DFT results

Q: What does r2SCAN+rVV10 give for Fm-3m CsH(100) on P-3m1 HfS2(0001)?
A: The work of separation is 0.338 J/m², the shortest distance across is 3.61 Å and the interface dipole is -1.99 eV.

Q: What does SOGGA give for indium substituting for gold in tetragonal ZrAu [P4/nmm, No. 129] (substituted fraction x = 1/16) (remark: doubtful: it includes the strain energy of another functional's geometry)?
A: The substitution energy is 0.79 eV.

Task: estimate the DFT-r2SCAN result for Sb3O4F [Cc].
Answer: electron mass within layers 1.1 m_e, electron density of states mass 1.7 m_e, effective density of conduction states at 300 K 5.7e+19 per cm³, distance to the next conduction band 0.28 eV, hole mass 6.0 m_e and hole mass within layers 4.0 m_e

Q: What does r2SCAN with HSE06 band edges give for Be vacancy in Be2PN3 [Cmc21] (in the growth that favours it most)?
A: The formation energy with Fermi level in mid gap is 2.90 eV.

Task: estimate the DFT-r2SCAN result for Hf3NbC4 [P4/mmm].
Answer: phonon-limited resistivity at 300 K 20.9 μΩ cm

Task: estimate the DFT-r2SCAN result for monoclinic Co5Pt2 [C2/m, No. 12].
Answer: mean Bader basin volume (Co) 10.4 Å³ and mean Bader basin volume (Pt) 17.0 Å³

Q: What does DFT-r2SCAN give for rhombohedral K5AuAs2 [R-3m, No. 166]?
A: The bulk modulus is 21 GPa.

Q: What does r2SCAN+rVV10 give for orthorhombic BaGdAgS3 [Cmcm, No. 63] (at T = 300 K)?
A: The lattice thermal conductivity (a) is 3.2 W/(m K), the lattice thermal conductivity (b) is 1.5 W/(m K) and the lattice thermal conductivity (c) is 1.8 W/(m K).

Task: estimate the r2SCAN+rVV10 result for rhombohedral CaGe2P2 [R-3m, No. 166].
Answer: formation energy -0.50 eV/atom

Task: estimate the DFT-r2SCAN result for SnSi3CGe3 [P3m1].
Answer: volume 19.9 Å³/atom

Task: estimate the DFT-r2SCAN result for trigonal LaScIrO6 [P-31c, No. 163].
Answer: mean Bader charge (La) 2.29 e, mean Bader charge (Sc) 2.10 e, mean Bader charge (Ir) 2.30 e and mean Bader charge (O) -1.12 e

Q: What does r2SCAN+rVV10 give for Rh(111) deposited on corundum-structured Ga2O3(11−20) (remark: this method failed a lab check: a work of adhesion's change between two substrates)?
A: The work of separation is 1.71 J/m², the work of adhesion (at most twice the metal's surface energy) is 1.71 J/m² and the contact angle is 111 degrees.